[r²SCAN+rVV10] LiF(100) on top of PrOI(001): work per unit area to separate the interface into two free surfaces = 0.205 J m⁻², shortest distance across the interface = 3.18 Å, interface dipole Δ = -0.0881 eV
[r²SCAN+rVV10] amorphous Zr69Y31 oxide (remark: a learned potential made the glass): average Born effective charge of O = -2.54 e, average Born effective charge of Y = 3.92 e, average Born effective charge of Zr = 5.02 e